First-principles data

r²SCAN+rVV10 run on cubic perovskite KMnF3 (Pm-3m) finished: cohesive energy per atom = 4.44 eV per atom